Computed values

DFT-r2SCAN gives C in Si(001) under Sb at Δμ = −0.45 eV a surface free energy of 0.775 J/m2, a potential at the clearing threshold of -1.07 eV, a separation from the nearest phase boundary of 0.62 eV and an energy change upon segregation ΔE_seg of 0.145 eV.